Compound & Space group & Case & Method & Remark & Result \\
\hline
Rb4Sc3UTe8 & R-3m & - & r2SCAN+rVV10 & - & volume 35.0 Å³/atom \\
ThFe2SiC & Cmcm & - & r²SCAN & - & formation energy -0.43 eV/atom \\
LiNb3SbBr3Cl4 & P3m1 & - & r2SCAN+rVV10 & - & formation energy -1.23 eV/atom \\
ScNaSnS4 & Imma & - & PBEsol & doubtful & hole mass (harmonic mean over directions) 1.002 m_e \\
Ni6Zn2Ge & P-62m & neutral O interstitial, 27 atoms/cell & HSE06 & - & density of states within about 0.4 eV of the Fermi level 0.422 states/eV per atom \\
La2Zn2Al & C2/m & - & r²SCAN & - & permittivity at 633 nm (ε1) -3.3; permittivity at 633 nm (ε2) 24 \\
NbMo5PtCu & Pmm2 & - & PET-MAD-S 1.6 (machine-learned potential) & without LO-TO splitting & highest zone-center phonon frequency 273 cm-1 \\
KTlSnF6 & P-31c & - & r²SCAN & - & mean Bader basin volume (K) 21.0 Å³; mean Bader basin volume (Tl) 33.5 Å³; mean Bader basin volume (Sn) 9.4 Å³; mean Bader basin volume (F) 17.8 Å³ \\
C13H17NO3 & Cc & - & r2SCAN+rVV10 & - & nearest neighbours (H–O) 0.97 Å; nearest neighbours (H–N) 1.02 Å; nearest neighbours (C–H) 1.08 Å; nearest neighbours (C–O) 1.22 Å; nearest neighbours (C–N) 1.34 Å; nearest neighbours (C–C) 1.39 Å \\
Cs2Na2ZrS3Se & P1 & - & r²SCAN & without LO-TO splitting & highest zone-center phonon frequency 383 cm-1 \\
SnTaS2 & P63/mmc & - & PBEsol+SOC & - & resistivity at 300 K (a) 22 μΩ cm; resistivity at 300 K (c) 70 μΩ cm \\
CsSmCdSe3 & Cmcm & - & r2SCAN+rVV10 and r2SCAN & - & strongest infrared line 115 cm-1; strongest infrared line's intensity 366 km/mol; total infrared intensity 1001 km/mol; highest polar longitudinal frequency 216 cm-1 \\